{"formula": "PdBe3", "sg": "Pm-3n", "xc": "r²SCAN", "net magnetic moment [μB/formula unit]": 0.00}
{"formula": "CaMn2Ga2C", "sg": "P4/mmm", "xc": "r²SCAN", "net magnetic moment [μB/formula unit]": 0.00}
{"formula": "ScTiNi2Be18Si4", "sg": "I4/mcm", "xc": "r²SCAN", "net magnetic moment [μB/formula unit]": 0.00}
{"formula": "TlFeF4", "sg": "Ama2", "xc": "PBE", "net magnetic moment [μB/formula unit]": 0.00}
{"formula": "TlIn5Se7", "sg": "P21/m", "xc": "r²SCAN+rVV10", "net magnetic moment [μB/formula unit]": 0.00}
{"formula": "CrRu5Si4", "sg": "P4/mmm", "xc": "mBEEF", "remark": "not the ground state", "net magnetic moment [μB/formula unit]": 2.58}
{"formula": "strontium hafnium selenide (SrHfSe3)", "sg": "Cmcm", "xc": "r²SCAN+rVV10", "net magnetic moment [μB/formula unit]": 0.00}
{"formula": "NiIn2", "sg": "R-3m", "xc": "r²SCAN", "net magnetic moment [μB/formula unit]": 0.00}
{"formula": "Ba3OsO6", "sg": "P-1", "xc": "r²SCAN", "net magnetic moment [μB/formula unit]": 0.00}
{"formula": "MnRhTe", "sg": "F-43m", "xc": "r²SCAN", "net magnetic moment [μB/formula unit]": 4.12}
{"formula": "Cs5GdS4", "sg": "R3", "xc": "PBE", "net magnetic moment [μB/formula unit]": 7.0}
{"formula": "Zr5Ir3Au7", "sg": "Imm2", "xc": "r²SCAN", "net magnetic moment [μB/formula unit]": 0.00}
{"formula": "RhIrAl2", "sg": "Fm-3m", "xc": "r²SCAN", "net magnetic moment [μB/formula unit]": 0.00}
{"formula": "LiMg4RhF12", "sg": "P21212", "xc": "r²SCAN", "net magnetic moment [μB/formula unit]": 0.00}
{"formula": "CaNiV3O8", "sg": "R-3m", "xc": "r²SCAN", "remark": "another spin order may be lower", "net magnetic moment [μB/formula unit]": 4.99}
{"formula": "LuCoIn5", "sg": "P4/mmm", "xc": "r²SCAN", "net magnetic moment [μB/formula unit]": 0.00}
{"formula": "Mg16InSn15O48", "sg": "R3", "xc": "r²SCANh", "remark": "the magnetic order is undecided", "net magnetic moment [μB/formula unit]": 1.00}
{"formula": "CsY5CoI8", "sg": "P4/m", "xc": "r²SCAN+U+rVV10", "net magnetic moment [μB/formula unit]": 0.00}
{"formula": "Fe14CoGa", "sg": "Cmmm", "xc": "optPBE-vdW", "net magnetic moment [μB/formula unit]": 32.94}
{"formula": "Cs4CrS4", "sg": "I-42m", "xc": "r²SCAN", "remark": "another spin order may be lower", "net magnetic moment [μB/formula unit]": 2.00}
{"formula": "CsMnF4", "sg": "R-3", "xc": "PBE", "net magnetic moment [μB/formula unit]": 4.00}
{"formula": "Sc2HfZr6N9", "sg": "P-31m", "xc": "r²SCAN", "net magnetic moment [μB/formula unit]": 0.00}
{"formula": "Na2Cr3Hf4Si3O24", "sg": "C2", "xc": "r²SCAN", "net magnetic moment [μB/formula unit]": 0.00}
{"formula": "ThAgPO", "sg": "P4/nmm", "xc": "r²SCAN", "net magnetic moment [μB/formula unit]": 0.00}
{"formula": "Ti2Ni5Pd", "sg": "P3m1", "xc": "r²SCAN", "net magnetic moment [μB/formula unit]": 0.00}
{"formula": "orthorhombic copper germanate", "xc": "HSE06+D3(BJ)", "remark": "other calculations of this phase find no net moment", "net magnetic moment [μB/formula unit]": 1.0}
{"formula": "HfTi4Se10", "sg": "P-3m1", "xc": "r²SCAN+D4", "net magnetic moment [μB/formula unit]": 0.00}
{"formula": "Mn3Ni2PdAs3", "sg": "Amm2", "xc": "r²SCAN", "net magnetic moment [μB/formula unit]": 0.00}
{"formula": "AlTi15O32", "sg": "I-4m2", "xc": "r²SCAN+U", "remark": "the magnetic order is undecided", "net magnetic moment [μB/formula unit]": 1.00}
{"formula": "Ag5MgCl12", "sg": "C2/m", "xc": "r²SCAN+rVV10", "net magnetic moment [μB/formula unit]": 1.00}
{"formula": "PdSeCl", "sg": "P-1", "xc": "r²SCAN+rVV10", "net magnetic moment [μB/formula unit]": 0.00}
{"formula": "TaNb5Fe7", "sg": "R3m", "xc": "PBEsol", "remark": "another spin order may be lower", "net magnetic moment [μB/formula unit]": 7.29}